DFT results

Within r2SCAN, the (110) surface of Ba3SiO (I4/mcm, tetragonal) (remark: may be polar) is found to have a surface energy γ of 0.6 J/m2.
Within PBEsol, the (100) surface of Rb4IrO4 (I4/m, tetragonal) (16.3 Å thin film) (remark: not the ground state) is found to have a surface energy γ of 0.4 J/m2.
Within r2SCAN, the (311) surface of ThScCu4 (F-43m, cubic) is found to have a surface energy γ of 1.4 J/m2.
The (001) surface of CaCrSi4O10 (P4/ncc) (ending in half a plane of Ca over CrO4) was studied in r2SCAN+U, where its surface energy γ equals 0.7 J/m2.
The (10-11) surface of HfNb3O6 (R-3, rhombohedral) was studied in r2SCAN, where its surface energy γ equals 1.0 J/m2.
Within HSE06, the (100) surface of Y3Sc7 (C2/m, monoclinic) (8.3 Å thin film) (remark: doubtful: it includes the strain energy of another functional's geometry) is found to have a surface energy γ of 1.2 J/m2.
The (110) surface of HgCdPo2 (Pnma, orthorhombic) was studied in r2SCAN+rVV10 (remark: perhaps lowered by a distortion), where its surface energy γ equals 0.3 J/m2.
Within PET-OMat-S (machine-learned potential), the (001) surface of InAlSe2 (C2/c, monoclinic) (7.4 Å thin film) is found to have a surface energy γ of 0.4 J/m2.
Within r2SCAN+rVV10, the (11-20) surface of LuInO3 (P63cm) is found to have a surface energy γ of 1.2 J/m2.
Within r2SCAN, the (010) surface of LiZr2Co4Pd2In3 (Immm, orthorhombic) is found to have a surface energy γ of 1.4 J/m2.
The (10-10) surface of Zr3RhCo2Ga3 (P-62m, hexagonal) (6.0 Å thin film) was studied in HSE06 (remark: doubtful: it includes the strain energy of another functional's geometry), where its surface energy γ equals 2.3 J/m2.
The (101) surface of BiTh2N2 (I4/mmm, tetragonal) was studied in r2SCAN, where its surface energy γ equals 0.9 J/m2.